| compound | space group | theory | result |
|---|---|---|---|
| BaCr₂VO₆ | C2/m, monoclinic | r²SCAN+U | volume of the unit cell (40 atoms) 494.4 Å³; volume per atom 12.36 Å³ |
| CaFe2O4-type SrIn₂O₄ | - | AM05 | unit cell volume 371.3 Å³; number of formula units Z 4 |
| MgGe₂TiO₅ | P3m1, trigonal | r²SCAN+rVV10 | volume of the conventional unit cell 126.6 Å³; number of atoms in the cell 9 |
| C₁₆H₂₀CaO₁₂P₂ | P1̄, triclinic | r²SCAN+rVV10 | cell volume V (51 atoms) 485.5 Å³ |
| Bi₂RhS₄Cl | C2/m, monoclinic | r²SCAN+rVV10 | volume of the conventional unit cell (16 atoms) 354.4 Å³; volume per atom 22.15 Å³ |
| Ir3Ni5Ge2Si6 | Pm | PET-OMat-S (machine-learned potential) | unit cell volume 217.2 Å³; number of formula units Z 1; volume per atom 13.57 Å³ |
| Fe₂CoNi | P2/m, monoclinic | DFT (PBEsol) | volume of the unit cell (Z = 1) 43.05 Å³; volume per atom 10.76 Å³ |
| CsCo2Sb2 | I4/mmm | r2SCAN meta-GGA | unit cell volume 274.9 Å³; number of atoms in the cell 10; volume per atom 27.49 Å³ |
| Rb₂HfBr₆ | Fm3̄m, cubic | PET-MAD-S 1.6 (machine-learned potential) | unit cell volume 1226 Å³; number of formula units Z 4 |
| V₃Al | P4/mmm, tetragonal | PET-OMat-S (machine-learned potential) | conventional cell volume (Z = 1) 55.86 Å³ |
| MoPtS₃Te | P3m1, trigonal | rVV10 | unit-cell volume (Z = 1) 127.8 Å³ |
| LaFeGe | P4/nmm, tetragonal | HSE06 hybrid DFT | volume of the unit cell (Z = 2) 124.1 Å³ |
| SrSnHf2O6 | R3 | r2SCAN meta-GGA | volume of the conventional unit cell (hexagonal axes, 30 atoms) 471.3 Å³ |
| TiTaSi₂ | P6̄m2, hexagonal | PET-OMAD-S (machine-learned potential) | cell volume V 60.47 Å³; number of formula units Z 1 |
| AuAg₂ | C2/m, monoclinic | OFR2 | unit-cell volume 203.0 Å³; number of atoms in the cell 12; volume per atom 16.92 Å³ |
| AlInO3 | R3c | DFT (PBE) | cell volume (hexagonal axes, Z = 6) 316.4 Å³ |
| Li3AgBr3I | Cm | DFT (PBEsol) | unit cell volume 432.4 Å³; number of formula units Z 2; volume per atom 27.02 Å³ |
| rock-salt NbC | Fm-3m | SCAN | unit cell volume 89.56 Å³; number of formula units Z 4 |
| MoF₃ | R3̄c, rhombohedral | r²SCAN+rVV10 | volume of the unit cell (hexagonal axes, 24 atoms) 322.6 Å³ |
| VNi₂Al₃ | P4/mmm, tetragonal | r2SCAN meta-GGA | unit cell volume 76.20 Å³; number of atoms in the cell 6 |
| YRu | Pm3̄m, cubic | AM05 | cell volume 37.76 Å³; number of atoms in the cell 2 |
| NbSbO₄ | C2/c, monoclinic | r2SCAN meta-GGA | unit cell volume (24 atoms) 317.0 Å³; volume per atom 13.21 Å³ |
| LaS₂ | C2/m, monoclinic | MACE-MPA-0+D3(BJ) (machine-learned potential) | cell volume 299.3 Å³; number of atoms in the cell 12 |
| CdHfO₃ | Cm, monoclinic | SevenNet-l3i5 (machine-learned potential) | cell volume 257.1 Å³; number of atoms in the cell 20 |